Calculated properties

Compound & Space group & Theory & Calculated minimum vertical band gap [eV] \\
\hline
Al7P2As3Sb2 & R3m & PBEsol+D3(BJ) & 0.516 \\